Formula	Space group	System	Method	Remark	Result
HfAgNiCu	Pmmm	-	DFT (LDA)	-	average DOS within approximately ±0.2 eV of the Fermi level 0.586 states/eV per atom; average band velocity magnitude at E<sub>F</sub> 4.544 10⁵ m/s
HfCoNiSi3	R3m	+1.5% biaxial strain in the (0001) plane	DFT-r2SCAN	-	average DOS within approximately ±0.2 eV of the Fermi level 0.331 states/eV per atom; strain energy 5.499 meV per atom; ⟨σ<sub>∥</sub>⟩ (tension positive) 4.035 GPa
AlB2-type ZrB<sub>2</sub>	-	biaxially strained by -0.5% in the (10-10) plane	DFT (LDA)	-	average DOS within approximately ±0.2 eV of the Fermi level 0.101 states/eV per atom; strain energy 1.030 meV per atom; ⟨σ<sub>∥</sub>⟩ (tension positive) -3.368 GPa
Au<sub>4</sub>Cu<sub>3</sub>	I4/mmm	-	DFT-PBEsol	-	average DOS within approximately ±0.2 eV of the Fermi level 0.302 states/eV per atom
Ba<sub>2</sub>Zn<sub>4</sub>Bi<sub>3</sub>P	C222	biaxially strained by +3% in the (001) plane	SOGGA	doubtful	average DOS within approximately ±0.2 eV of the Fermi level 0.241 states/eV per atom; strain energy 12.76 meV per atom
Cu<sub>2</sub>Sb<sub>2</sub>S<sub>5</sub>	C2/m	2D slab, 2L	HSE06+D3(BJ)	-	average DOS within approximately ±0.2 eV of the Fermi level 0.428 states/eV per atom
TaCu2Al	P4mm	(110) surface, 8.0 Å film	DFT-r2SCAN	-	average DOS within approximately ±0.2 eV of the Fermi level 0.554 states/eV per atom
Fe<sub>4</sub>Pt<sub>5</sub>	I4/mmm	-	r²SCAN+rVV10	-	average DOS within approximately ±0.2 eV of the Fermi level 0.820 states/eV per atom; spin polarization near the Fermi level -55.36 %; maximum local spin moment 3.324 μB